Simulation summary

r2SCAN meta-GGA run on Sm9Si2As8 (R-3m, #166), face: (0 0 1), element: Si finished: surface energy of the lowest termination of (001) = 1.27 J/m², work function of the lowest termination of (001) = 4.88 eV, share of Si in (001) as seen from above = 84 %